Computed values

| Compound | Symmetry | Theory | Result |
|---|---|---|---|
| NaCrO2 | C2/m | DFT (r2SCAN) | unit cell volume 80.92 Å³; number of atoms in the cell 8 |
| LaAgZn2 | F-43m | MACE-MPA-0 (machine-learned potential) | unit-cell volume (16 atoms) 347.9 Å³ |
| Y2PdMn3In4 | P-4m2 | PET-OMat-S (machine-learned potential) | cell volume 221.1 Å³; number of atoms in the cell 10 |
| MnSnO2Br2 | Pmm2 | vdW-DF-cx | volume of the unit cell 121.0 Å³; number of atoms in the cell 6 |